Pd6Ca2Ge (space group P-3m1, no. 164) | DFT-r2SCAN | CIELAB lightness L*: 78 | a* value: 1 | yellowness (b*): 3 | chroma (C*ab): 3
Fe2Tl3S4 (space group Pnma, no. 62) | DFT-r2SCAN | electron effective mass for density of states calculations: 4.3 m_0 | effective density of states in the conduction band at room temperature: 2.2e+20 cm^-3 | separation between the lowest conduction band and the next one of the same spin: 0.00 eV | mh: 3.7 m_0 | valence band DOS mass: 3.2 m_0 | 300 K effective density of valence-band states NV: 1.4e+20 cm^-3
high-temperature Ir2LaSi2 | DFT-r2SCAN | elongation of the equilibrium crystal habit: 1 | degree of flatness of the equilibrium particle shape: 1.023 | proportion of the equilibrium particle surface occupied by the dominant facet type: 43 % | average surface energy γ_avg of the Wulff particle: 1.56 J/m^2 | energy of formation for a particle 5 nanometres in size: -0.888 eV per atom | equilibrium morphology sphericity: 0.96
LaInGeS4 (space group P21), holes | r2SCAN + SOC | S at carrier concentration 1e+18 cm⁻³ and T = 900 K: 676 μV K⁻¹ | S at carrier concentration 1e+19 cm⁻³ and T = 900 K: 478 μV K⁻¹ | S at carrier concentration 1e+20 cm⁻³ and T = 900 K: 282 μV K⁻¹ | S at carrier concentration 1e+21 cm⁻³ and T = 900 K: 105 μV K⁻¹